Simulation summary

DFT (r2SCAN) gives In4PdRhSr2 (No. 38) an elastic stiffness C44 of 25.6 GPa, an elastic stiffness C55 of 27.4 GPa and an elastic stiffness C66 of 50.6 GPa.

r2SCAN+rVV10 gives Cs4HgSb2 (R-3m) an elastic stiffness C11 of 18.3 GPa, an elastic stiffness C12 of 8.7 GPa, an elastic stiffness C13 of 6.5 GPa, an elastic stiffness C33 of 28.3 GPa, an elastic stiffness C44 of 2.7 GPa and an elastic stiffness C14 of 0.1 GPa.

DFT (r2SCAN) predicts that Fe3Ni (No. 225) has an elastic stiffness C11 of 267 GPa, an elastic stiffness C12 of 146 GPa and an elastic stiffness C44 of 123 GPa.

DFT (r2SCAN) gives Al2Cu4Sr3 (No. 12) an elastic stiffness C11 of 80.0 GPa, an elastic stiffness C12 of 18.7 GPa, an elastic stiffness C13 of 26.2 GPa, an elastic stiffness C22 of 118 GPa, an elastic stiffness C23 of 32.7 GPa and an elastic stiffness C33 of 52.0 GPa.

DFT (r2SCAN) gives EuPPd (No. 194) an elastic stiffness C11 of 178 GPa, an elastic stiffness C12 of 102 GPa, an elastic stiffness C13 of 50.1 GPa, an elastic stiffness C33 of 106 GPa and an elastic stiffness C44 of 38.4 GPa.

DFT (r2SCAN) gives Fe5Co2 (P-1) an elastic stiffness C44 of 119 GPa, an elastic stiffness C55 of 89.0 GPa, an elastic stiffness C66 of 90.9 GPa, an elastic stiffness C14 of 2.0 GPa, an elastic stiffness C15 of -3.0 GPa and an elastic stiffness C16 of 1.8 GPa.

r2SCAN+rVV10 predicts that UO2(O2)·4H2O (No. 15) has an elastic stiffness C11 of 60.0 GPa, an elastic stiffness C12 of 20.0 GPa, an elastic stiffness C13 of 21.2 GPa, an elastic stiffness C22 of 29.9 GPa, an elastic stiffness C23 of 19.0 GPa and an elastic stiffness C33 of 80.2 GPa.

DFT (r2SCAN) gives CaP2Zr (No. 166) an elastic stiffness C11 of 164 GPa, an elastic stiffness C12 of 41.6 GPa, an elastic stiffness C13 of 53.2 GPa, an elastic stiffness C33 of 149 GPa, an elastic stiffness C44 of 70.1 GPa and an elastic stiffness C14 of 20.6 GPa.

DFT (r2SCAN) gives SnIrSe (P21/c) an elastic stiffness C46 of -20.8 GPa.

r2SCAN+rVV10 predicts that BaBiGa (No. 156) has an elastic stiffness C11 of 66.2 GPa, an elastic stiffness C12 of 21.0 GPa, an elastic stiffness C13 of 27.0 GPa, an elastic stiffness C33 of 49.5 GPa, an elastic stiffness C44 of 30.5 GPa and an elastic stiffness C14 of -14.6 GPa.

r2SCAN+rVV10 gives Ba6N2P (No. 12) an elastic stiffness C11 of 25.0 GPa, an elastic stiffness C12 of 6.3 GPa, an elastic stiffness C13 of 13.5 GPa, an elastic stiffness C22 of 37.9 GPa, an elastic stiffness C23 of 14.1 GPa and an elastic stiffness C33 of 31.2 GPa.

r2SCAN+rVV10 gives Au2La5O2 (No. 69) an elastic stiffness C44 of 18.0 GPa, an elastic stiffness C55 of 23.2 GPa and an elastic stiffness C66 of 21.8 GPa.

r2SCAN+rVV10 predicts that LaSnOSe2 (P4/nmm) has an elastic stiffness C11 of 131 GPa, an elastic stiffness C12 of 45.7 GPa, an elastic stiffness C13 of 43.2 GPa, an elastic stiffness C33 of 36.8 GPa, an elastic stiffness C44 of 18.7 GPa and an elastic stiffness C66 of 48.6 GPa.

DFT (r2SCAN) gives AlCo3Hf2 (No. 194) an elastic stiffness C11 of 315 GPa, an elastic stiffness C12 of 76.0 GPa, an elastic stiffness C13 of 90.8 GPa, an elastic stiffness C33 of 265 GPa and an elastic stiffness C44 of 40.6 GPa.

DFT (r2SCAN) gives Rh9ScZr2 (No. 123) an elastic stiffness C11 of 319 GPa, an elastic stiffness C12 of 173 GPa, an elastic stiffness C13 of 171 GPa, an elastic stiffness C33 of 318 GPa, an elastic stiffness C44 of 142 GPa and an elastic stiffness C66 of 142 GPa.

DFT (r2SCAN) predicts that Al3AuFe2 (No. 123) has an elastic stiffness C11 of 199 GPa, an elastic stiffness C12 of 94.1 GPa, an elastic stiffness C13 of 95.7 GPa, an elastic stiffness C33 of 182 GPa, an elastic stiffness C44 of 87.6 GPa and an elastic stiffness C66 of 103 GPa.

DFT (r2SCAN) predicts that Al2Sn2Sr3 (No. 71) has an elastic stiffness C11 of 98.1 GPa, an elastic stiffness C12 of 15.8 GPa, an elastic stiffness C13 of 20.6 GPa, an elastic stiffness C22 of 65.9 GPa, an elastic stiffness C23 of 18.8 GPa and an elastic stiffness C33 of 83.8 GPa.

DFT (r2SCAN) gives Ru3Si2V (No. 123) an elastic stiffness C11 of 491 GPa, an elastic stiffness C12 of 137 GPa, an elastic stiffness C13 of 190 GPa, an elastic stiffness C33 of 444 GPa, an elastic stiffness C44 of 106 GPa and an elastic stiffness C66 of 130 GPa.

DFT (r2SCAN) gives Co3Pd3Pt2 (No. 65) an elastic stiffness C11 of 278 GPa, an elastic stiffness C12 of 154 GPa, an elastic stiffness C13 of 181 GPa, an elastic stiffness C22 of 271 GPa, an elastic stiffness C23 of 167 GPa and an elastic stiffness C33 of 266 GPa.

r2SCAN+rVV10 gives CaHPO3·H2O (No. 14) an elastic stiffness C46 of -7.6 GPa.

r2SCAN+rVV10 predicts that As2Ba2Ni (No. 12) has an elastic stiffness C44 of 28.4 GPa, an elastic stiffness C55 of 34.7 GPa, an elastic stiffness C66 of 22.8 GPa and an elastic stiffness C35 of 0.0 GPa.

r2SCAN+U predicts that Mn3O8Zn2 (No. 12) has an elastic stiffness C11 of 229 GPa, an elastic stiffness C12 of 82.3 GPa, an elastic stiffness C13 of 120 GPa, an elastic stiffness C22 of 349 GPa, an elastic stiffness C23 of 104 GPa and an elastic stiffness C33 of 300 GPa.

DFT (r2SCAN) predicts that AgHfMgZr (No. 99) has an elastic stiffness C11 of 152 GPa, an elastic stiffness C12 of 27.8 GPa, an elastic stiffness C13 of 66.0 GPa, an elastic stiffness C33 of 115 GPa, an elastic stiffness C44 of 67.8 GPa and an elastic stiffness C66 of 31.9 GPa.

DFT (r2SCAN) gives MnS5Sr2Y (No. 36) an elastic stiffness C11 of 111 GPa, an elastic stiffness C12 of 31.7 GPa, an elastic stiffness C13 of 34.7 GPa, an elastic stiffness C22 of 60.0 GPa, an elastic stiffness C23 of 37.1 GPa and an elastic stiffness C33 of 67.2 GPa.